Computed values

MgIn2Te4 (P-42m); r2SCAN+rVV10; total magnetic moment: 0.00 μB per formula unit